Task: estimate the HSE06 result for rhombohedral Ba3NbO8Ta (R3m) (remark: doubtful: it includes the strain energy of another functional's geometry).
Answer: energy of mixing from Ba3Nb2O8 and Ba3Ta2O8 in the R-3m structure 0.041 meV/atom

Task: estimate the r²SCAN result for hexagonal AsNaZn (P63/mmc) (remark: doubtful: two programs disagree under PBEsol).
Answer: mean lattice thermal conductivity at 300 K 2.458 W/(m K), lattice thermal conductivity across the c axis at 300 K 3.300 W/(m K), lattice thermal conductivity along the c axis at 300 K 0.776 W/(m K) and mean lattice thermal conductivity at 300 K with a single isotope of each element 2.482 W/(m K)